r2SCAN gives rhombohedral Sb [R-3m] a cell volume (hexagonal axes, 6 atoms) of 188.9 Å³. PBEsol predicts that Rh4Ru2Sc3Zr3 [I4/mmm] has a unit-cell volume (24 atoms) of 398.8 Å³. HSE06 predicts that GaHg2AgTe4 [I-42m] has a cell volume V of 529.2 Å³ and a number of atoms in the cell of 16. PBEsol gives RhIrMnHf [F-43m] a conventional cell volume of 245.6 Å³, a number of formula units Z of 4 and a volume per atom of 15.35 Å³. r2SCAN gives Cu3OsHo4 [Pm] a conventional cell volume of 167.0 Å³, a number of formula units Z of 1 and a volume per atom of 20.88 Å³. MACE-MPA-0+D3(BJ) (machine-learned potential) gives Sb6Se6Te2S [Cm] a cell volume V of 819.5 Å³ and a number of formula units Z of 2. HSE06 gives MgBa2O3 [C2/c] a unit cell volume of 846.7 Å³, a number of atoms in the cell of 48 and a volume per atom of 17.64 Å³. r2SCAN predicts that W2Ru3Ag3 [Amm2] has a volume of the conventional unit cell (Z = 2) of 246.5 Å³ and a volume per atom of 15.41 Å³. r2SCAN gives AuAgNi2Se8 [C2/m] a volume of the conventional unit cell of 507.7 Å³, a number of atoms in the cell of 24 and a volume per atom of 21.15 Å³. AM05 gives AlP2 [P6/mmm] a unit cell volume of 44.33 Å³ and a number of atoms in the cell of 3. r2SCAN+rVV10 gives HgIBr [Pmmn] a volume of the unit cell of 217.0 Å³ and a number of atoms in the cell of 6. MS1 gives InLiTe2 [P-3m1] a unit cell volume of 108.0 Å³ and a number of atoms in the cell of 4.